Simulation summary

compound; space group; functional; result
NaHg2IO6; R-3; r2SCAN shifted to the HSE06 gap; "real part of the refractive index at 589 nm with the electric field perpendicular to c 2.22; refractive index n in the crystallographic c direction at λ = 589 nm 2.07"
Tl5TaS4Cl2; Amm2; r2SCAN shifted to the HSE06 gap with spin–orbit coupling; "refractive index n along [100] at λ = 589 nm 2.77; refractive index at 589 nm for light polarized along b 2.67; refractive index n in the crystallographic c direction at λ = 589 nm 2.58"
CeOS; P4/nmm; r2SCAN shifted to the HSE06 gap; "real part of the refractive index at 589 nm with the electric field perpendicular to c 3.69; refractive index n in the crystallographic c direction at λ = 589 nm 3.75"
SrFePuO6; P-31c; r2SCAN+U shifted to the HSE06 gap; "real part of the refractive index at 589 nm with the electric field perpendicular to c 2.48; refractive index n in the crystallographic c direction at λ = 589 nm 2.15"